Calculated properties

formula  symmetry  theory  result
K2TeClF5  P21/c  r²SCAN  elastic constant (C46) -1.9 GPa
Sr2YS3  P-3m1  r²SCAN  daylight through a 10 nm film 94 %; width of hyperbolic range 0.51 eV; mean interband ε2 from 800 to 2500 nm 6.1